DFT results

r2SCAN gives ZrCoIn5 (P4/mmm) an occupation n_5p per In atom of 2.1 and an In 5p-band center vs. E_F (occupied states) of -3.87 eV.
r2SCAN predicts that ScCuGa (P63/mmc) has an occupation n_3d per Sc atom of 1.8, a Sc 3d-band center vs. E_F (occupied states) of -2.06 eV, an occupation n_3d per Cu atom of 9.7, a Cu 3d-band center vs. E_F (occupied states) of -3.45 eV, an occupation n_4s per Ga atom of 1.3 and a Ga 4s-band center vs. E_F (occupied states) of -6.74 eV.
r2SCAN+rVV10 gives La3AgN (Pnma) an occupation n_5d per La atom of 2.0, a La 5d-band center vs. E_F (occupied states) of -1.60 eV, an occupation n_4f per La atom of 0.2, a La 4f-band center vs. E_F (occupied states) of -1.95 eV, an occupation n_4d per Ag atom of 9.7 and an Ag 4d-band center vs. E_F (occupied states) of -5.00 eV.
r2SCAN predicts that Ca2AuZn (Amm2) has an occupation n_5d per Au atom of 9.8, an Au 5d-band center vs. E_F (occupied states) of -4.88 eV, an occupation n_3d per Zn atom of 10 and a Zn 3d-band center vs. E_F (occupied states) of -7.51 eV.